DFT results

crystal & symmetry & system & method & remark & result \\
\hline
Te$_5$Zr & Cmcm & valence-band holes & r2SCAN+SOC & The undoped crystal's own electrons and holes change the coefficient by 10 μV/K or more up to 10¹⁹ per cm³ at 300 K, up to 10²⁰ at 600 K and up to 10²⁰ at 900 K, and the second set's often at heavier doping and lower temperature too. Those values, of which some even have their sign reversed, hang on the gap, and on giving electrons and holes the same relaxation time. r2SCAN usually makes a gap too narrow. HSE06 gives these bands a gap of 0.07 eV & thermopower at 600 K for a doping level of 1e+18 cm⁻³ -48 uV/K; thermopower at 600 K for a doping level of 1e+20 cm⁻³ 128 uV/K \\
H$_2$Li$_3$O$_9$P$_2$V & C2/m & - & r2SCAN+U & - & energy above the ground-state hull 35 meV per atom; density ρ 2.73 g/cm3 \\
cubic GaP(110)/tetragonal InGaP$_2$(112) [zincblende (110)] heterointerface & - & - & r2SCAN+rVV10 with HSE06 band edges & - & valence band lineup (GaP measured from InGaP$_2$) -0.174 eV; conduction band lineup (GaP measured from InGaP$_2$) 0.258 eV \\
Ir$_2$Nd$_5$ & C2/c & - & r2SCAN & - & elastic shear modulus 19.1 GPa; Young modulus 51.6 GPa; ν 0.35; density ρ 9.06 g/cm3; K 57.9 GPa; universal anisotropy index A^U 0.90 \\
Si–a-Ga$_{0.6}$Zn$_{0.4}$O$_{1.3}$ interface & - & - & dielectric-dependent PBE0 & a learned potential made the glass; this method failed its lab check & computed E$_g$ of the dielectric 4.156 eV \\
FrNp$_2$O$_6$ & P$\bar{1}$ & - & r2SCAN+U & - & net spin moment 0.2 μB per atom \\
Fe$_7$Ni$_9$ & I4/mmm & - & EAM (force field) & not the ground state; doubtful: it relaxed to a cell whose proportions differ from the given one's by over 8%; without LO-TO splitting & top zone-centre optical mode 305 cm-1 \\
zinc-blende SeZn & F$\bar{4}$3m & zinc divacancy ($\mathrm{V_{Zn}}$–$\mathrm{V_{Zn}}$) & HSE06 & v_Zn–v_Zn can rearrange into a lower defect & M$_{tot}$ (q = -2) 0 μ_B; M$_{tot}$ (q = -3) 1 μ_B; M$_{tot}$ (q = -4) 0 μ_B \\
Ba$_5$Hf$_4$S$_{13}$ & I4/mmm & - & HSE06+SOC & - & a-axis electrical conductivity per relaxation time σ/τ of the undoped material at 900 K 0.0040 ×10¹⁸ per Ω m s \\
LaPt2GeSb & P21/m & - & r2SCAN & - & maximum ρλ over the transport axes 33.4 ×10⁻¹⁶ Ω m² \\
sulvanite-type Cu$_3$NbTe$_4$ & - & tellurium vacancy ($\mathrm{V_{Te}}$) & r2SCAN+rVV10 with HSE06 band edges & - & ZPL energy for electron capture by the +1 charge state 0.81 eV; lattice relaxation energy for electron capture by the +1 charge state 0.29 eV; ⟨ħω⟩ (e⁻ capture, initial q = +1) 10 meV; lower bound on the Huang–Rhys factor S for electron capture in charge state +1 30.5; classical barrier height E$_b$ for radiationless electron capture at defect charge +1 0.23 eV; E$_{em}$ (radiative e⁻ capture, initial charge +1) 0.52 eV \\
rhombohedral Ca$_3$O$_5$Si & - & arsenic dopant on a silicon site ($\mathrm{As_{Si}}$), site 3a: 0 0 0.44 & r2SCAN with HSE06 band edges & further charges may be stable; The perfect crystal gains by a distortion that a defect or a carrier set off in another calculation, so it is probably unstable at 0 K, and these numbers are for the undistorted form & (1-/1+) transition level above the valence band 3.00 eV; (1-/1+) transition level below the conduction band 1.82 eV \\
Zn2SnGeN4 & I-4 & - & r2SCAN & signs depend on the cell's orientation & electro-optic coefficient r$_{51}$ 0.56 pm/V; electro-optic coefficient r$_{13}$ 0.50 pm/V; electro-optic coefficient r$_{63}$ -0.47 pm/V; electro-optic coefficient r$_{41}$ -0.39 pm/V \\
Nb2Co3Al3 & P4mm & - & r2SCAN & - & density of electronic states g(E) within roughly 0.2 eV on either side of the Fermi level 0.676 states/eV per atom \\
AgSSeY & P3m1 & (0001) in-plane biaxial strain of +1% & CHGNet 0.3.0 (machine-learned potential) & - & strain energy E$_s$ 0.662 meV per atom; mean in-plane stress σ$_∥$ (positive = tensile) 0.423 GPa \\
S$_4$TeZr & P2/m & - & PET-OMAD-S+D3(BJ) (machine-learned potential) & - & polycrystalline shear modulus in the Voigt-Reuss-Hill approximation 28.49 GPa; Young's modulus E in the Hill approximation 69.89 GPa; Hill-averaged Poisson ratio 0.227 \\
2D heterostructure TeO$_2$/HfS$_2$ & - & - & r2SCAN+rVV10 with HSE06 band edges & - & conduction band lineup (TeO$_2$ measured from HfS$_2$) 1.91 eV \\
MgPbS$_2$ & P6$_3$mc & - & rVV10 & - & min. optical phonon freq. at Γ (imag. as negative) 19.31 cm-1 \\
LiNbIrAl & F-43m & (110) surface, 10.8 Å film & r2SCAN & - & mean NN distance 2.580 Å; vertical distance between the film's topmost and bottommost nuclei 11.07 Å; closest atom–atom distance 2.483 Å \\
GaHf$_2$O$_4$ & Pm & - & r2SCAN & - & computed E$_g$ 0.0 eV \\
As$_3$Ga$_3$InSb & Pm & lattice parameters set to InGa$_3$P$_3$Sb values & HSE06 & - & min. optical phonon freq. at Γ (imag. as negative) 33.07 cm-1 \\
Cl$_{11}$Mo$_3$N$_2$ & Pca2$_1$ & - & HSE06 & - & computed E$_g$ 1.5 eV \\
Al$_2$AsCuSe$_2$ & I$\bar{4}$m2 & - & r2SCAN & - & average Bader charge of Cu 0.41 e; average Bader charge of Al 2.15 e; average Bader charge of As -2.10 e; average Bader charge of Se -1.30 e \\
SnNb2O6 & R3m & at 300 K & r2SCAN & - & a-axis lattice thermal conductivity of a single 100 nm grain 1.1 W/(m K); grain-interior phonon thermal conductivity parallel to b at 100 nm grain size 1.1 W/(m K); single-grain lattice thermal conductivity κ$_l$ (c axis, 100 nm grain) 1.0 W/(m K) \\